{"formula": "CaMnTeO6", "sg": "#149", "xc": "r2SCAN+U", "abs(CQ) for Mn [MHz]": 6.29, "highest nuclear quadrupole resonance frequency of manganese [MHz]": 1.89, "Vzz(Te) [×10²¹ V/m²]": 3.77, "ηQ(Te)": 0.02, "Vzz(O) [×10²¹ V/m²]": -9.48, "ηQ(O)": 0.91}
{"formula": "melilite-type Y2Be2SiO7", "xc": "r²SCAN", "shear elastic modulus [GPa]": 97, "Young's modulus E [GPa]": 245}